First-principles data

1. murdochite-type Ni₆MnO₈, transition: Curie: HSE06 fit to orders Curie-Weiss temperature from HSE06 energy mapping -324 K